RhCa4 (Pm-3m, No. 221)
functional: r2SCAN
interband imaginary permittivity ε″ at 3 eV: 5.6
interband imaginary permittivity ε″ at 5 eV: 2.1

ZnGd2BaO5 (Pnma, No. 62)
functional: r2SCAN shifted to the HSE06 gap
zero-frequency electronic refractive index: 2.03
optical dielectric constant: 4.10
n(589 nm): 2.06
zero-frequency electronic birefringence Δn(0): 0.020
optical anisotropy Δn (589 nm): 0.022
reciprocal dispersive power: 39

TaSrNaS4 (P21/m, No. 11)
functional: HSE06
computed minimum vertical gap between the valence and conduction bands: 3.23 eV
computed fundamental gap including spin–orbit effects: 3.17 eV
computed minimum direct band gap with spin-orbit coupling: 3.23 eV

HfPdF6 (Fm-3m, No. 225)
functional: GW (G0W0@r2SCAN)
computed energy band gap: 6.13 eV